Simulation summary

Co4GaMn3 (No. 141)
functional: r2SCAN meta-GGA
remark: another spin order may be lower
net moment per formula unit: 12.11 μB

F4Tl2V (No. 139)
functional: DFT (PBEsol)
remark: other calculations of this phase find no net moment
net moment per formula unit: 2.82 μB

Mg4MnSe4Te (I-4)
functional: r2SCAN meta-GGA
remark: another spin order may be lower
total magnetic moment: 5.0 μB/formula unit

europium(II) metasilicate (No. 221)
functional: DFT (PBE)
magnetic moment per formula unit: 6.87 μB

NaCrO3 (C2/c)
functional: DFT (PBE)
net magnetic moment: 1.0 μB per formula unit

Ag2CoNi2Rh (No. 8)
functional: HSE06 hybrid DFT
remark: another spin order may be lower
magnetic moment: 4.68 μB/formula unit

Cu11O26Ta6 (No. 2)
functional: r2SCAN+U
magnetic moment: 0.00 μB/formula unit

Ta6Ni6C (Fd-3m)
functional: DFT (PBE)
total spin moment: 0.00 μB per formula unit

GeLu7Nb7O32W (No. 3)
functional: r2SCAN meta-GGA
magnetic moment per formula unit: 0.00 μB

BePRb (No. 64)
functional: r2SCAN+rVV10
magnetic moment: 0.00 μB/formula unit

Nb4AlSb2 (I4/mcm)
functional: r2SCAN meta-GGA
magnetic moment per formula unit: 0.00 μB

AuGeMn2 (No. 123)
functional: r2SCAN meta-GGA
remark: other calculations of this phase find no net moment
total spin moment per formula unit: 8.23 μB

InMo3O6 (P-62m)
functional: r2SCAN meta-GGA
magnetic moment per formula unit: 0.00 μB

Cl3Rb (No. 166)
functional: r2SCAN+rVV10
net magnetic moment: 0.00 μB/formula unit

LiFeTiO4 (Imma)
functional: PBE+U
net moment per formula unit: 0.00 μB

Ca15MnS16 (No. 229)
functional: r2SCAN meta-GGA
remark: the magnetic order is undecided
M_tot: 5.00 μB per formula unit

F8MnNi (No. 44)
functional: r2SCAN+U
remark: the magnetic order is undecided
total spin moment: 3.0 μB per formula unit

GdPa2Sb3 (No. 194)
functional: DFT (PBE)
M_tot: 5.05 μB per formula unit

Ir3B2 (R-3c)
functional: r2SCAN meta-GGA
net magnetic moment: 0.00 μB per formula unit

Fe4P2Sc (No. 136)
functional: HSE06 hybrid DFT
magnetic moment per formula unit: 10.22 μB

Ca2PY (No. 62)
functional: r2SCAN meta-GGA
total spin moment: 0.00 μB per formula unit

AlLu12O42PZr10 (No. 8)
functional: r2SCAN meta-GGA
M_tot: 0.00 μB per formula unit

tetragonal perovskite lead titanate
functional: DFT (PBE)
magnetic moment: 0.00 μB/formula unit

manganese disulfide (No. 164)
functional: DFT-LDA
remark: other calculations of this phase find no net moment
total magnetic moment: 2.35 μB per formula unit